MgTi2In3 (space group P4/mmm) | DFT-r2SCAN | average Bader charge of Mg 1.49 e | average Bader charge of Ti 0.86 e | average Bader charge of In -1.07 e
Rh3PtGa2 (space group Pmc2_1) | DFT-r2SCAN | average Bader charge of Rh -0.31 e | average Bader charge of Pt -0.55 e | average Bader charge of Ga 0.74 e
CuNiS2 (space group Cmc2_1) | DFT-r2SCAN | average Bader charge of Cu 0.54 e | average Bader charge of Ni 0.70 e | average Bader charge of S -0.62 e
Tl4Pd3Cl10 (space group I-42d) | r²SCAN+rVV10 | average Bader charge of Tl 0.77 e | average Bader charge of Pd 0.67 e | average Bader charge of Cl -0.51 e
Zr3SiC (space group Cmcm) | DFT-r2SCAN | average Bader charge of Zr 1.39 e | average Bader charge of Si -1.94 e | average Bader charge of C -2.21 e
BaMg2Zn6 (space group Immm) | DFT-r2SCAN | average Bader charge of Ba 1.26 e | average Bader charge of Mg 1.50 e | average Bader charge of Zn -0.71 e
Ba4Pt3 (space group I-43d) | DFT-r2SCAN | average Bader charge of Ba 1.18 e | average Bader charge of Pt -1.58 e
Pt2ScO6 (space group P-31m) | DFT-r2SCAN | average Bader charge of Pt 1.76 e | average Bader charge of Sc 2.17 e | average Bader charge of O -0.95 e
RbSrYCl6 (space group P-31c) | r²SCAN+rVV10 | average Bader charge of Rb 0.88 e | average Bader charge of Sr 1.63 e | average Bader charge of Y 2.19 e | average Bader charge of Cl -0.78 e
ZrTi4Ni2 (space group Cmmm) | DFT-r2SCAN | average Bader charge of Zr 1.25 e | average Bader charge of Ti 0.60 e | average Bader charge of Ni -1.71 e
GdNi2Sn2 (space group P4/nmm) | DFT-r2SCAN | average Bader charge of Gd 1.60 e | average Bader charge of Ni -0.65 e | average Bader charge of Sn -0.15 e
FrK2PdF5 (space group P4/mbm) | DFT-r2SCAN | average Bader charge of Fr 0.92 e | average Bader charge of K 0.89 e | average Bader charge of Pd 1.04 e | average Bader charge of F -0.75 e
AgO (space group I41/a) | DFT-r2SCAN | average Bader charge of Ag 0.91 e | average Bader charge of O -0.91 e
Cs2LaLuS4 (space group P-3m1) | r²SCAN+rVV10 | average Bader charge of Cs 0.78 e | average Bader charge of La 1.90 e | average Bader charge of Lu 2.02 e | average Bader charge of S -1.37 e
TlZnBe3F9 (space group P-6c2) | DFT-r2SCAN | average Bader charge of Tl 0.93 e | average Bader charge of Zn 1.56 e | average Bader charge of Be 1.79 e | average Bader charge of F -0.87 e
NiMn2N2 (space group I4/mmm) | DFT-r2SCAN | average Bader charge of Ni 0.16 e | average Bader charge of Mn 1.41 e | average Bader charge of N -1.49 e
Sr3Ag7Zn2 (space group R-3m) | DFT-r2SCAN | average Bader charge of Sr 1.33 e | average Bader charge of Ag -0.57 e | average Bader charge of Zn 0.02 e
W2CrRh9 (space group P4/mmm) | DFT-r2SCAN | average Bader charge of W 1.14 e | average Bader charge of Cr 0.99 e | average Bader charge of Rh -0.36 e
C14H12Cl2CuN4S2 (space group P2_1) | r²SCAN+rVV10 | average Bader charge of Cu 1.02 e | average Bader charge of C 0.18 e | average Bader charge of N -1.30 e | average Bader charge of H 0.20 e | average Bader charge of S 0.25 e | average Bader charge of Cl -0.63 e
ZrRh2In2 (space group P-3m1) | DFT-r2SCAN | average Bader charge of Zr 1.65 e | average Bader charge of Rh -1.17 e | average Bader charge of In 0.35 e
Ta2Ru3Zn (space group P4/mmm) | DFT-r2SCAN | average Bader charge of Ta 1.36 e | average Bader charge of Ru -0.99 e | average Bader charge of Zn 0.25 e
Cs2MgSn3Se8 (space group P2_12_12_1) | r²SCAN+rVV10 | average Bader charge of Cs 0.83 e | average Bader charge of Mg 1.64 e | average Bader charge of Sn 1.26 e | average Bader charge of Se -0.88 e
AgInBi (space group F-43m) | r²SCAN+rVV10 | average Bader charge of Ag -0.33 e | average Bader charge of In 0.35 e | average Bader charge of Bi -0.02 e
C15H13ClO5 (space group P-1) | r²SCAN+rVV10 | average Bader charge of C 0.35 e | average Bader charge of H 0.06 e | average Bader charge of O -1.17 e | average Bader charge of Cl -0.20 e
YAlSn (space group Cmcm) | DFT-r2SCAN | average Bader charge of Y 1.54 e | average Bader charge of Al 0.19 e | average Bader charge of Sn -1.73 e
CuAu2 (space group I4/mmm) | DFT-r2SCAN | average Bader charge of Cu 0.39 e | average Bader charge of Au -0.19 e
FeNi9Ge2 (space group P4/mmm) | DFT-r2SCAN | average Bader charge of Fe 0.55 e | average Bader charge of Ni -0.10 e | average Bader charge of Ge 0.19 e
Zn2CrN3 (space group Cmc2_1) | DFT-r2SCAN | average Bader charge of Zn 1.16 e | average Bader charge of Cr 1.79 e | average Bader charge of N -1.37 e
KCeCu2P2 (space group P-3m1) | DFT-r2SCAN | average Bader charge of K 0.77 e | average Bader charge of Ce 1.62 e | average Bader charge of Cu 0.02 e | average Bader charge of P -1.21 e
NiInPaS3 (space group Cmcm) | DFT-r2SCAN | average Bader charge of Ni 0.27 e | average Bader charge of In 0.73 e | average Bader charge of Pa 2.18 e | average Bader charge of S -1.06 e
BaSrPd (space group C2/m) | r²SCAN+rVV10 | average Bader charge of Ba 0.90 e | average Bader charge of Sr 0.84 e | average Bader charge of Pd -1.74 e
YInAl2 (space group P4/mmm) | DFT-r2SCAN | average Bader charge of Y 1.34 e | average Bader charge of In -0.75 e | average Bader charge of Al -0.29 e